{"formula": "intermetallic Cs2Au2Bi", "sg": "C2/c", "xc": "r²SCAN", "density [g/cm³]": 7.10, "energy relative to competing phases [meV/atom]": 33, "energy of cohesion [eV per atom]": 2.53}
{"formula": "MnTi2VO8", "sg": "Cm", "xc": "GGA-PBE", "density [g/cm³]": 4.29, "energy relative to competing phases [meV/atom]": 63, "energy of cohesion [eV per atom]": 6.24}
{"formula": "Cu3Re4O12 (copper rhenium oxide)", "sg": "Im-3", "xc": "r²SCAN", "density [g/cm³]": 9.23, "energy of cohesion [eV per atom]": 5.34, "DOS(E_F) [per eV per atom]": 0.417}
{"formula": "Zr2TiVSb2 (zirconium titanium vanadium antimonide)", "sg": "P-4m2", "xc": "r²SCAN", "density [g/cm³]": 7.25, "energy relative to competing phases [meV/atom]": 6, "energy of cohesion [eV per atom]": 4.95, "DOS(E_F) [per eV per atom]": 0.52}
{"formula": "Tl3VS4 (thallium vanadium sulfide)", "sg": "I-43m", "xc": "r2SCAN+rVV10", "density [g/cm³]": 6.23, "energy relative to competing phases [meV/atom]": -82, "energy of cohesion [eV per atom]": 3.76, "experimental value": "density 6.24 g/cm³ (cubic)"}
{"formula": "Be2(BO3)F", "sg": "R-3c", "xc": "GGA-PBE", "density [g/cm³]": 2.18, "energy of cohesion [eV per atom]": 6.27}
{"formula": "Tl4HgTe3", "sg": "I222", "xc": "r2SCAN+rVV10", "density [g/cm³]": 8.94, "energy relative to competing phases [meV/atom]": 7, "energy of cohesion [eV per atom]": 2.50}
{"formula": "RbGaH2 (rubidium gallium hydride)", "sg": "Cmcm", "xc": "r²SCAN", "density [g/cm³]": 3.27, "energy relative to competing phases [meV/atom]": 7, "energy of cohesion [eV per atom]": 2.36}